Simulation summary

crystal; symmetry; method; unit cell volume [Å³]; number of atoms in the cell
Ca2LaInSe3S; Pm; r2SCAN0; 222.1; 8